{"formula": "L10 FePd", "xc": "GGA-PBE", "cell volume [Å³]": 27.66, "number of atoms in the cell": 2}
{"formula": "trigonal zirconium nitride Zr₇N₉", "sg": "P-31m, trigonal", "xc": "r²SCAN", "unit cell volume (Z = 1) [Å³]": 216.0}
{"formula": "cubic iridium antimonide Ir₇Sb", "sg": "Fm-3m, cubic", "xc": "GGA-PBEsol", "conventional cell volume (Z = 4) [Å³]": 470.6}
{"formula": "olivine-type Cd2GeO4", "sg": "Pnma", "xc": "r²SCAN", "unit-cell volume [Å³]": 385.0, "number of formula units Z": 4}
{"formula": "AgNiCuAl", "sg": "P4mm", "xc": "MACE-MPA-0 (machine-learned potential)", "cell volume [Å³]": 54.30, "number of atoms in the cell": 4}
{"formula": "tetragonal rubidium cadmium oxide Rb₂CdO₂", "sg": "I4/mmm, tetragonal", "xc": "DFT-LDA", "unit cell volume [Å³]": 220.5, "number of formula units Z": 2, "volume per atom [Å³]": 22.05}
{"formula": "tetragonal Fe₃Pd₄Cu intermetallic", "sg": "I4/mmm, tetragonal", "xc": "r²SCAN", "unit-cell volume [Å³]": 218.1, "number of atoms in the cell": 16}
{"formula": "trigonal molybdenum platinum silicide MoPt₃Si₅", "sg": "P3m1, trigonal", "xc": "GGA-PBEsol", "cell volume V (9 atoms) [Å³]": 145.2, "volume per atom [Å³]": 16.14}
{"formula": "orthorhombic CuSi₂P₃", "sg": "Imm2, orthorhombic", "xc": "vdW-DF-cx", "conventional cell volume [Å³]": 218.6, "number of atoms in the cell": 12}
{"formula": "rhombohedral Ge₃C", "sg": "R3m, rhombohedral", "xc": "GGA-PBE", "unit-cell volume (hexagonal axes, 12 atoms) [Å³]": 214.7}
{"formula": "MgBeSi2P4", "sg": "I-4", "xc": "vdW-DF3-opt1", "unit cell volume (16 atoms) [Å³]": 300.4}
{"formula": "tetragonal GaAsO₄", "sg": "I-4, tetragonal", "xc": "GGA-PBEsol", "unit cell volume [Å³]": 194.3, "number of atoms in the cell": 12}
{"formula": "CuAu2NbSe4", "sg": "P-42m", "xc": "r2SCAN+rVV10", "cell volume V (Z = 1) [Å³]": 201.4}
{"formula": "tetragonal Ag", "sg": "I4/mmm, tetragonal", "xc": "r²SCAN", "conventional cell volume (2 atoms) [Å³]": 34.87, "volume per atom [Å³]": 17.44}
{"formula": "monoclinic silver mercury vanadium oxide AgHgVO₄", "sg": "C2, monoclinic", "xc": "r²SCAN", "unit cell volume (Z = 4) [Å³]": 397.3, "volume per atom [Å³]": 14.19}
{"formula": "TaNb", "sg": "Cmme", "xc": "SevenNet-0 (machine-learned potential)", "unit-cell volume [Å³]": 146.4, "number of formula units Z": 4}
{"formula": "hexagonal magnesium zinc oxide MgZn₂O₃", "sg": "P6₃mc, hexagonal", "xc": "GGA-PBEsol", "unit cell volume [Å³]": 142.3, "number of atoms in the cell": 12, "volume per atom [Å³]": 11.86}
{"formula": "cubic CuIn₂ intermetallic", "sg": "Fm-3m, cubic", "xc": "PET-OMAD-S (machine-learned potential)", "cell volume [Å³]": 243.9, "number of formula units Z": 4}
{"formula": "triclinic copper plutonium fluoride CuPuF₆", "sg": "P-1, triclinic", "xc": "r²SCAN", "unit-cell volume (8 atoms) [Å³]": 118.0, "volume per atom [Å³]": 14.75}
{"formula": "Li2CuBr3", "sg": "P-3m1", "xc": "PET-MAD-S 1.6 (machine-learned potential)", "unit cell volume (Z = 1) [Å³]": 119.9}
{"formula": "Ca4Hg3Sb", "sg": "I4/mmm", "xc": "r²SCAN", "cell volume V [Å³]": 434.4, "number of formula units Z": 2}
{"formula": "K2TaSbO6", "sg": "Fm-3m", "xc": "GGA-PBE", "unit cell volume (Z = 4) [Å³]": 519.2}
{"formula": "trigonal La₆HfNbBi₁₀ intermetallic", "sg": "P-31m, trigonal", "xc": "PET-OMAD-S (machine-learned potential)", "unit cell volume (Z = 1) [Å³]": 524.4}
{"formula": "hexagonal LaGa₂ intermetallic", "sg": "P6/mmm, hexagonal", "xc": "PET-OMAD-S (machine-learned potential)", "conventional cell volume [Å³]": 68.94, "number of atoms in the cell": 3}
{"formula": "MnFe", "sg": "P4/mmm", "xc": "GGA-PBEsol", "remark": "doubtful: the run may have ended in a false, metastable or unconverged electronic or spin state", "unit-cell volume (2 atoms) [Å³]": 20.16, "volume per atom [Å³]": 10.08}
{"formula": "Li2TaNbO6", "sg": "Pmm2", "xc": "GGA-PBE", "volume of the unit cell [Å³]": 127.5, "number of atoms in the cell": 10, "volume per atom [Å³]": 12.75}
{"formula": "zinc-blende SnC", "sg": "F-43m", "xc": "GGA-PBE", "unit cell volume [Å³]": 131.1, "number of formula units Z": 4}
{"formula": "rhombohedral platinum telluride Pt₂Te₃", "sg": "R-3m, rhombohedral", "xc": "optB86b-vdW", "volume of the conventional unit cell (hexagonal axes) [Å³]": 723.9, "number of atoms in the cell": 30}
{"formula": "β-TaON", "sg": "P2₁/c, monoclinic", "xc": "GGA-PBE", "unit cell volume [Å³]": 130.3, "number of formula units Z": 4}
{"formula": "tetragonal lead palladium oxide PbPdO₂", "sg": "I4/mmm, tetragonal", "xc": "r²SCAN", "unit-cell volume [Å³]": 567.0, "number of formula units Z": 8}
{"formula": "orthorhombic GeSi₁₁", "sg": "Pmm2, orthorhombic", "xc": "GFN1-xTB (tight binding)", "volume of the unit cell (12 atoms) [Å³]": 266.0, "volume per atom [Å³]": 22.17}
{"formula": "rhombohedral Ge₃Si", "sg": "R3m, rhombohedral", "xc": "GGA-PBEsol", "unit cell volume (hexagonal axes) [Å³]": 263.9, "number of formula units Z": 3}